{"compound": "InSnRbBr₄Cl₂", "space_group": "C2", "system": "-2.4% biaxial strain in the (001) plane", "method": "r²SCAN", "longest Rb bond length in the first coordination shell [Å]": 3.498, "strain component in the direction normal to (001) [%]": 3.844}